DFT results

[BLYP] Cu2HgSnTe4 [C2]: unit cell volume (Z = 2) = 532.3 Å³, volume per atom = 33.27 Å³